revPBE gives tetragonal HoVO4 in I4_1/amd a unit cell volume (Z = 4) of 329.8 Å³. r²SCAN gives monoclinic Sc2V4Ge3C3 in C2/c a unit cell volume of 624.0 Å³ and a number of atoms in the cell of 48. LAK predicts that wurtzite CdSe has a unit cell volume (Z = 2) of 121.9 Å³. PET-MAD-S 1.6 (machine-learned potential) predicts that orthorhombic ZrPtSi2 in Pmn2_1 has a unit cell volume of 125.9 Å³ and a number of atoms in the cell of 8. r²SCAN predicts that tetragonal Sr2SiP4 in I-42d has a unit cell volume (Z = 4) of 670.0 Å³. r²SCAN predicts that InGa5B2P8 in R3m has a unit cell volume (hexagonal axes) of 898.8 Å³ and a number of formula units Z of 3. HSE06 predicts that orthorhombic CaLaAgS2Se in Cmcm has a unit cell volume of 606.7 Å³ and a number of formula units Z of 4. PBEsol gives cubic LiCaIn2 in F-43m a unit cell volume of 370.9 Å³ and a number of atoms in the cell of 16. PET-OMat-S (machine-learned potential) predicts that cubic ScHfIrPd in F-43m has a unit cell volume of 283.6 Å³ and a number of atoms in the cell of 16. MACE-MPA-0 (machine-learned potential) gives SrW6S8 in R-3 a unit cell volume (hexagonal axes, Z = 3) of 844.7 Å³ and a volume per atom of 18.77 Å³. LAK predicts that cubic OsO3 in Pm-3m has a unit cell volume (Z = 1) of 53.61 Å³. r²SCAN predicts that rhombohedral Ba4Te3 in R-3m has a unit cell volume (hexagonal axes, Z = 3) of 1040 Å³.